First-principles data

Crystal, Space group, System, Functional, Volume change [%]
tetragonal Al6PAs5, P-4m2, external pressure of 2 GPa, r2SCAN meta-GGA, -2.385